Compound, Space group, System, Theory, Remark, Result
HfV5Ga6, Cmmm, -, DFT (r2SCAN), -, mean Hf Bader volume 14.9 Å^3; mean V Bader volume 12.3 Å^3; mean Ga Bader volume 17.2 Å^3
MgMnAsO6, P-31c, at 600 K, r²SCAN+U, "metallic, and in good metals electrons carry most of the heat; the lattice part leaves out scattering by electrons, so may be too high", lattice thermal conductivity along the a axis within a single 100 nm grain 3.9 W/mK; intragranular κ_lat along the b axis (grain size 100 nm) 3.9 W/mK; c-axis lattice thermal conductivity of a single 100 nm grain 2.0 W/mK
CsTl2Sn2Cl7, Imm2, -, r²SCAN+rVV10, -, hull distance 62 meV per atom; E_coh 3.18 eV/atom; density 4.21 g/cm³; formation energy per atom including spin-orbit coupling -1.342 eV/atom
SrCu2AgSb2, P-3m1, -, DFT (r2SCAN), -, bare plasma frequency ωpl 3.37 eV; root-mean-square Fermi velocity 4.49 ×10⁵ m/s; figure of merit ρ0λ 20.7 ×10⁻¹⁶ Ω m²; plasma frequency along the direction where it is lowest 2.21 eV; largest principal plasma frequency 3.82 eV; best-axis ρλ 16.3 ×10⁻¹⁶ Ω m²
film of ThO2(111) on YOF(0001), -, -, r²SCAN+rVV10, -, work of separation per unit area 1.49 J/m^2; closest atomic contact across the interface 2.48 angstrom; interface dipole barrier -0.475 eV
Hf2InC MAX phase, P63/mmc, holes, r²SCAN + SOC, "The undoped crystal's own electrons and holes change the coefficient by 10 μV/K or more up to 10²¹ per cm³ at 300 K, up to 10²¹ at 600 K and up to 10²¹ at 900 K, and the second set's often at heavier doping and lower temperature too. Those values hang on the overlap, and on giving electrons and holes the same relaxation time. r2SCAN can close a real gap", thermoelectric power at 900 K and a carrier density of 1e+18 cm⁻³ 7 uV/K; thermoelectric power at 900 K and a carrier density of 1e+19 cm⁻³ 7 uV/K; thermoelectric power at 900 K and a carrier density of 1e+21 cm⁻³ 9 uV/K
LiAlSi2O6, C2/c, "silicon vacancy, in the growth regime where the defect forms most readily", r²SCAN with HSE06 band edges, further charges may be stable, formation energy at the VBM for charge state +3 2.65 eV; formation energy at the VBM for charge state +2 3.50 eV; formation energy at the VBM for charge state +1 4.87 eV; formation energy at the VBM for charge state 0 7.02 eV; formation energy at the VBM for charge state -1 9.70 eV
HgMg3S2Te2, Cm, -, hybrid DFT (HSE06), -, computed band gap 1.0 eV